Fe2Co3Ga (P-3m1) was studied in r2SCAN, where its unit cell volume equals 137.0 Å³ and its number of formula units Z equals 2.

Within MACE-MPA-0 (machine-learned potential), KBiSTe (P2_1/m) is found to have a unit cell volume of 260.0 Å³ and a number of atoms in the cell of 8.

Within rVV10, InGaNSb (Cm) is found to have a unit cell volume (16 atoms) of 346.1 Å³.

Cu2NiSn (Fm-3m) was studied in PET-OMat (a learned potential that was trained on PBE), at its own relaxed structure and not DFT's, where its unit cell volume (16 atoms) equals 222.4 Å³.

Within LDA, HfMn2P2 (I4/mmm) is found to have a unit cell volume of 124.7 Å³ and a number of atoms in the cell of 10.

BiSbTe3 (P2/m) was studied in PBE+D3(BJ), where its unit cell volume equals 326.5 Å³, its number of formula units Z equals 2 and its volume per atom equals 32.65 Å³.

MoPt5 (P2/m) was studied in EAM (force field), where its unit cell volume equals 91.23 Å³, its number of formula units Z equals 1 and its volume per atom equals 15.21 Å³.

Within r2SCAN, Co3B (I4/mcm) is found to have a unit cell volume (32 atoms) of 299.5 Å³.

Th2Co2Al (C2/c) was studied in r2SCAN, where its unit cell volume (Z = 4) equals 388.8 Å³.

Within r2SCAN, Hf2CuAl (Amm2) is found to have a unit cell volume of 143.8 Å³ and a number of atoms in the cell of 8.

SnGeO2 (P4mm) was studied in rev-vdW-DF2, where its unit cell volume equals 64.01 Å³ and its number of atoms in the cell equals 4.

Nb2C (P-3m1) was studied in r2SCAN, where its unit cell volume (Z = 1) equals 42.33 Å³.

Within r2SCAN, Ag2GeO3 (Pbcm) is found to have a unit cell volume (Z = 4) of 353.5 Å³.

TiV2S3Se3 (P3m1) was studied in r2SCAN+D3(BJ), where its unit cell volume equals 174.4 Å³ and its number of atoms in the cell equals 9.

TiAu5 (Cmmm) was studied in CHGNet 0.3.0 (machine-learned potential), where its unit cell volume equals 212.4 Å³ and its number of formula units Z equals 2.

Within r2SCAN+rVV10, TiO(SeO4) (P4/n) is found to have a unit cell volume of 163.4 Å³, a number of atoms in the cell of 14 and a volume per atom of 11.67 Å³.

diamond cubic Si (Fd-3m) was studied in PBE, where its unit cell volume equals 163.5 Å³, its number of atoms in the cell equals 8 and its volume per atom equals 20.44 Å³.

zinc-blende Si0.5Ge0.5 was studied in r2SCAN, where its unit cell volume (8 atoms) equals 170.4 Å³.

La3Ag2Zn3 (Cmcm) was studied in r2SCAN, where its unit cell volume (Z = 4) equals 783.0 Å³.

HfZrNiS4 (Cm) was studied in PET-OMat-S+D3(BJ) (machine-learned potential), where its unit cell volume (14 atoms) equals 256.3 Å³.

Within PET-OMat-S (machine-learned potential), ordered NiS0.5Te0.5 (P-4m2) is found to have a unit cell volume (4 atoms) of 75.73 Å³ and a volume per atom of 18.93 Å³.

Sr4SiGeO8 (F222) was studied in r2SCAN+D3(BJ)-ATM, where its unit cell volume (56 atoms) equals 864.7 Å³ and its volume per atom equals 15.44 Å³.

PbBi2SnO6 (R3) was studied in HSEsol, where its unit cell volume (hexagonal axes) equals 459.7 Å³, its number of atoms in the cell equals 30 and its volume per atom equals 15.32 Å³.

Within r2SCAN+D3(BJ), AgTe2O5 (C2/c) is found to have a unit cell volume (32 atoms) of 476.7 Å³ and a volume per atom of 14.90 Å³.

Within PBE, Hf8C5 (R-3m) is found to have a unit cell volume (hexagonal axes, 39 atoms) of 597.5 Å³.

Within r2SCAN, Sc9Ti2Ta2C11 (P-1) is found to have a unit cell volume of 319.4 Å³ and a number of formula units Z of 1.

InBiTe2 (R3m) was studied in LDA, where its unit cell volume (hexagonal axes) equals 387.7 Å³ and its number of formula units Z equals 3.

Within HSE06, Sc6CoO12 (R-3) is found to have a unit cell volume (hexagonal axes) of 624.5 Å³ and a number of formula units Z of 3.

Pb5SnS4Se2 (P-3m1) was studied in r2SCAN, where its unit cell volume equals 326.7 Å³ and its number of formula units Z equals 1.

Sr3C6Se2Cl2 (P-3m1) was studied in r2SCAN+rVV10, where its unit cell volume equals 268.8 Å³ and its number of formula units Z equals 1.

Al5P2As3 (I-4m2) was studied in r2SCAN, where its unit cell volume equals 438.4 Å³, its number of formula units Z equals 2 and its volume per atom equals 21.92 Å³.

Within HSE03, PdAl2 (P-62m) is found to have a unit cell volume (9 atoms) of 135.9 Å³.